Simulation summary

Compound & Symmetry & Case & Method & Remark & Result \\
\hline
FeRu2Nb & P4/mmm & - & LDA & - & density of states within about 0.2 eV of the Fermi level 0.928 states/eV per atom; mean Fermi velocity 2.851 10⁵ m/s; spin polarisation near the Fermi level -44.56 %; largest spin moment on one atom 2.888 μB \\
Cu4RhMo & F-43m & - & SevenNet-l3i5 (machine-learned potential) & - & lowest optical phonon at the zone centre (negative if imaginary) 79.53 cm⁻¹ \\
Ru2TiSc & P4/mmm & - & r²SCAN & - & mean Bader charge (Sc) 1.48 e; mean Bader charge (Ti) 1.43 e; mean Bader charge (Ru) -1.45 e \\
Ba2Ca(HPO4)2(H2PO4)2 & P21/c & - & r2SCAN shifted to the HSE06 gap & - & refractive index at long wavelengths 1.61; electronic permittivity 2.58; refractive index at 589 nm 1.62; birefringence at long wavelengths 0.037; birefringence at 589 nm 0.038; Abbe number 80 \\
AlYTeO6 & P-31c & O vacancy, at the allowed chemical potentials that minimize its formation energy & r2SCAN with HSE06 band edges & further charges may be stable & formation energy with Fermi level at valence band top (charge +2) -2.54 eV; formation energy with Fermi level at valence band top (charge +1) -0.34 eV; formation energy with Fermi level at valence band top (charge 0) 2.09 eV \\
BiITe/PtSe2 van der Waals heterostructure & - & - & HSE06 with r2SCAN's spin-orbit shift & - & calculated lower sheet's gap 1.74 eV \\
GaIrRuMn & R3m & - & PBEsol & - & density of states within about 0.4 eV of the Fermi level 0.592 states/eV per atom; largest spin moment on one atom 3.051 μB \\
GaNiS2 & P-4m2 & - & r²SCAN & - & elastic constant (C11) 153 GPa; elastic constant (C12) 37.6 GPa; elastic constant (C13) 72.2 GPa; elastic constant (C33) 137 GPa; elastic constant (C44) 47.7 GPa; elastic constant (C66) 20.1 GPa \\